Within r²SCAN and PBEsol+U, Se₄V₂Zr (space group Cm, no. 8) is found to have a static εr of 19.1.
Within r²SCAN, BBr₂MgNaO₃Zn (space group R3, no. 146) is found to have a static εr of 6.0.